Calculated properties

At the DFT-r2SCAN level, a (111) slab of orthorhombic Ba2Zn3Si in Fmmm (remark: on (111), nearest to Ba and Si) shows an energy barrier for NH3 dissociation from the molecularly adsorbed state (r²SCAN) of 0.90 eV, an energy barrier for dissociating gaseous NH3 on the surface (r²SCAN) of 0.31 eV and a r2SCAN transition-state energy for NH3 dissociation of 0.307 eV.